| Formula | Symmetry | System | Theory | Sommerfeld coefficient [mJ/(mol K²)] |
|---|---|---|---|---|
| TiTa₂W₃ | Amm2 | - | PBEsol+DMFT | 14.850 |
| PtCo₃Al | Imm2 | - | PBEsol+DMFT | 66.85 |
| MgCo₂In | P4/mmm | - | PBEsol+DMFT | 8.784 |
| MnFeSi₂ | P4/mmm | - | PBEsol+DMFT | 10.448 |
| ErTiGe | P4/nmm | - | PBEsol+DMFT | 7.356 |
| Hf4Mo | R-3m | - | PBEsol+DMFT | 9.745 |
| Mg₂NiN₂ | C2/m | +3% equibiaxial strain in (001), other strain components zero | PBEsol+DMFT | 0.330 |
| MnFeGe₂ | P4/mmm | (100) biaxial strain, ε = -0.75% | PBEsol+DMFT | 15.228 |
| ZrCo2P2 | P-3m1 | at 3 GPa | PBEsol+DMFT | 13.500 |
| ordered Ta₀.₅Nb₀.₅Fe₂ | P3̄m1 | - | PBEsol+DMFT | 18.291 |
| Pt₈Ni(001) surface | I4/mmm | 5.8 Å thick film | PBEsol+DMFT | 48.258 |
| Ca₂Co₃P | R3̄m | - | PBEsol+DMFT | 33.162 |
| MoWIr₂Co₄ | Amm2 | - | PBEsol+DMFT | 27.544 |
| Mo₆CoIr | Pm3̄ | - | PBEsol+DMFT | 38.592 |
| Mo₃S₂Se₄ | P3̄m1 | - | PBEsol+DMFT | 8.280 |
| SnFe₃Ge₂ | P6/mmm | - | PBEsol+DMFT | 136.08 |